Calculated properties

When B2 cobalt aluminide is calculated with EAM (force field), the cell volume is 26.15 Å³, the number of atoms in the cell is 2 and the volume per atom is 13.08 Å³.
We ran DFT (PBEsol) on monoclinic YInBN3 [C2/m, No. 12] and found that its unit cell volume (Z = 4) is 296.0 Å³ and its volume per atom is 12.34 Å³.
When orthorhombic Al4PAs2Sb [Pmm2, No. 25] is calculated with DFT (PBEsol), the volume of the conventional unit cell is 189.9 Å³ and the number of atoms in the cell is 8.
When triclinic sodium antimony disulfide [P1, No. 1] is calculated with hybrid DFT (HSE06), the conventional cell volume (24 atoms) is 605.0 Å³.
When orthorhombic Nb4W [Fmmm, No. 69] is calculated with DFT (r2SCAN), the volume of the conventional unit cell (20 atoms) is 350.0 Å³ and the volume per atom is 17.50 Å³.
When monoclinic Zn6SSe5 [C2/m, No. 12] is calculated with PW91, the unit cell volume is 458.2 Å³ and the number of formula units Z is 2.
We ran DFT (PBEsol) on cubic sodium hexafluoroindate [Fm-3m, No. 225] and found that its volume of the unit cell (40 atoms) is 605.6 Å³.
When trigonal Ba3Hf2ZrO9 [P-3m1, No. 164] is calculated with DFT (r2SCAN), the volume of the unit cell is 220.1 Å³ and the number of formula units Z is 1.
We ran DFT (PBEsol) on monoclinic PtNiGe2 [P2_1/m, No. 11] and found that its unit-cell volume is 117.6 Å³ and its number of atoms in the cell is 8.
We ran DFT (PBE) on orthorhombic bismuth selenochloride [Pnma, No. 62] and found that its unit-cell volume is 418.1 Å³ and its number of formula units Z is 4.
We ran DFT (r2SCAN) on orthorhombic ThRu [Cmcm, No. 63] and found that its unit cell volume (Z = 4) is 178.5 Å³.
We ran DFT (r2SCAN) on monoclinic CoTi2Te4 [C2/m, No. 12] and found that its unit cell volume is 332.6 Å³ and its number of formula units Z is 2.